Computed values

At the r2SCAN+rVV10 level, K2HgSnI4 [C2/m] shows a unit cell volume of 633.4 Å³, a number of atoms in the cell of 16 and a volume per atom of 39.59 Å³.